Simulation summary

La$_3$YSc$_4$O$_{12}$ (Pm, #6) by DFT-r2SCAN → density of states effective mass for electrons 1.7 mₑ, conduction band effective density of states N$_c$ at 300 K 5.8e+19 cm^-3, ΔE to next CB 0.26 eV, effective hole mass 3.3 mₑ, hole density-of-states effective mass 6.2 mₑ, effective density of states for holes at T = 300 K 3.9e+20 cm^-3
scheelite-type EuMoO$_4$, at 300 K by DFT-r2SCAN → frequency at which the normalised accumulated lattice thermal conductivity for 100 nm crystallites reaches 50% 66 cm⁻¹, frequency at which the normalised accumulated lattice thermal conductivity for 100 nm crystallites reaches 90% 266 cm⁻¹
AgPd$_3$O$_6$ (Cmmm, #65) by DFT-r2SCAN → ⟨V$_{Bader}$⟩(Ag) 14.3 Å3, ⟨V$_{Bader}$⟩(Pd) 12.6 Å3, ⟨V$_{Bader}$⟩(O) 10.4 Å3
PtGa (P213) by PBEsol with spin–orbit coupling → resistivity ρ at 300 K 34 μΩ cm
MgNiW$_2$O$_8$ (P1, #1) by r2SCAN+U → ΔE$_{hull}$ 52 meV per atom, volumetric mass density 7.08 g cm⁻³
C13H18O2S5 (C2/c) by r2SCAN+rVV10 → effective mass of holes in the c direction 2.6 mₑ, hole eff. mass (b direction) 10 mₑ
wurtzite GaN, sulfur–phosphorus complex (SN–PN) by DFT-HSE06 → pairing energy (positive = bound) for (P$_\text{N}$-S$_\text{N}$)$^{+1}$ from P$_\text{N}^{0}$ + S$_\text{N}^{+1}$ -0.03 eV
RbSmP$_4$O$_{12}$ (C2/c, #15) by DFT-HSE06 (remark: 4f levels left out) → theoretical E$_g$^dir 7.43 eV
In0.625Al0.375As0.375Sb0.625/InAs on InAs(001) by HSE06 with spin–orbit coupling → conduction band lineup (second layer measured from the first layer) -0.786 eV, valence band lineup (first layer measured from the second layer) 0.377 eV, theoretical band gap of the first layer 0.708 eV, theoretical band gap of the second layer 0.300 eV
Ba$_2$Mg$_4$Cu$_2$ZnCd (P4mm, #99) by PET-OMat-S (machine-learned potential) → mean atomic volume 26 Å³/atom
FeNiSi (Pnma, #62), no spin by DFT-r2SCAN → mean atomic volume 10 Å³/atom
Ni5CuGe2 (Pbam) by DFT-r2SCAN → V$_{zz}$ at the Cu nucleus -5.24 ×10²¹ V/m², Cu-site field-gradient asymmetry parameter 0.09, unsigned quadrupole coupling constant (QCC) of Cu 27.9 MHz, highest ν$_{NQR}$(Cu) 14.0 MHz, V$_{zz}$ at the Ge nucleus -1.29 ×10²¹ V/m², Ge-site field-gradient asymmetry parameter 0.51
FeIrPt6 (I4/mmm), -1% biaxial strain parallel to (001) by PBEsol+DMFT → largest paramagnetic-state d-shell local moment at long times 2.831 μB, largest equal-time local magnetic moment of any d shell 3.006 μB
Hf2ZrSiO8 (I-4) by DFT (LDA) (remark: doubtful: it includes the strain energy of another functional's geometry) → ΔE$_{mix}$ vs. I-42m Zr$_3$SiO$_8$ and I-42m Hf$_3$SiO$_8$ -0.627 meV per atom
Ca$_3$CrTa$_3$N$_8$ (R-3m, #166) by DFT-r2SCAN → maximum sphere-projected spin moment 2.37 μB
Ba$_4$SnSiO$_8$ (Pm, #6) by DFT-HSE06 → theoretical lowest direct bandgap 4.948 eV
HfTiO$_4$ (Cmmm, #65), hole carriers by HSE06 with spin–orbit coupling → 600 K Seebeck coefficient when doped to 1e+18 carriers per cubic centimeter 665 uV/K, 600 K Seebeck coefficient when doped to 1e+19 carriers per cubic centimeter 467 uV/K, 600 K Seebeck coefficient when doped to 1e+20 carriers per cubic centimeter 272 uV/K, 600 K Seebeck coefficient when doped to 1e+21 carriers per cubic centimeter 105 uV/K
Ca$_4$Ni$_3$Zn (Pmm2, #25) by DFT-r2SCAN → bulk modulus 43 GPa
Ta$_2$RuCoSi$_2$ (R-3m, #166), (11-20) surface, 3.9 Å film by HISS+SOC (remark: doubtful: it includes the strain energy of another functional's geometry) → γ$_{surf}$ 2.1 J/m2
CaYIr$_6$B$_4$ (Pmmm, #47) by DFT-r2SCAN → magnetic moment per atom 0.0 μB/atom
PbRuTeO$_6$ (P312, #149) by DFT-HSE06 → length of lattice vector a 5.234 Å, c-axis lattice parameter 5.417 Å, volumetric mass density 6.873 g cm⁻³, average nearest-neighbor distance 2.010 Å, minimum first-shell distance around Te 1.933 Å, largest Te–ligand distance in the first coordination shell 1.933 Å
alpha-quartz SiO2 (P3221), C on O's site next to Hf on Si's site by PBE0 (remark: C_O–Hf_Si(-1) has rearranged away from the named sites; C_O–Hf_Si(-2) has rearranged away from the named sites) → ε(−2/−1) − E$_v$ 5.34 eV
Ta(110)/ZrSi$_2$(001) interface by r2SCAN+rVV10 (remark: this method failed its lab check) → separation work 3.71 J/m2, work of adhesion (lesser of the work of separation and twice the metal surface energy) 3.71 J/m2, angle of contact 73 degrees
TmPt$_2$Si (Pnma, #62) by DFT-r2SCAN → V$_{zz}$ at the Si nucleus 1.70 ×10²¹ V/m²
Cs$_2$Ag$_2$Cl$_5$ (P4/mmm, #123) by r2SCAN+rVV10 → ΔH$_f$ -1.4 eV/atom
film of P6$_2$22 NbGe$_2$(10-10) on P-4m2 Ga$_2$AsP(100) [zincblende (110)] by r2SCAN+rVV10 with HSE06 band edges (remark: this method failed a lab check: a barrier's change between two metals on one substrate) → φ$_{Bn}$ 1.05 eV, φ$_{Bp}$ 0.71 eV
Y$_4$SiGeTe$_2$ (P2/m, #10) by optB88-vdW → D(E) averaged from about 0.4 eV below to about 0.4 eV above E$_F$ 0.223 states/eV per atom
Ra$_2$PdO$_3$ (Immm, #71) by HISS → theoretical maximum gap around the Fermi energy 2.383 eV, theoretical gap between the highest occupied and lowest unoccupied levels 2.383 eV
LiNdP$_4$O$_{12}$ (C2/c, #15), at 600 K by DFT-r2SCAN → lattice thermal conductivity κ$_L$ 1.8 W/m-K, isotopically pure lattice thermal conductivity 1.8 W/m-K, lattice contribution to the thermal conductivity with 100 nm grains 1.6 W/m-K, lattice thermal diffusivity α$_L$ 0.67 mm²/s, isochoric volumetric heat capacity 2.75 MJ/(m³ K), anharmonic phonon line width in % of frequency (heat-capacity-weighted average) 3.8
CrSbSe (P2$_1$/c, #14) by DFT-r2SCAN → ΔE$_{hull}$ 94 meV per atom, cohesive energy per atom 3.27 eV/atom, volumetric mass density 6.21 g cm⁻³, formation energy with SOC -0.412 eV/atom
La$_2$Pt$_2$Zn (P4/mbm, #127) by DFT-r2SCAN → Pt–Pt nearest-neighbor distance 2.90 Å, NN La–Pt separation 2.91 Å, NN Pt–Zn separation 3.02 Å
Cd$_{0.375}$Mg$_{0.625}$S$_{0.1875}$Te$_{0.8125}$/Hg$_{0.5}$Zn$_{0.25}$Cd$_{0.25}$Te heterojunction, strained to MgS$_{0.125}$Te$_{0.875}$ (001) by HSE06 with spin–orbit coupling → conduction band lineup (second layer measured from the first layer) -0.853 eV, valence band lineup (first layer measured from the second layer) -0.728 eV, theoretical band gap of the first layer 2.109 eV, theoretical band gap of the second layer 0.528 eV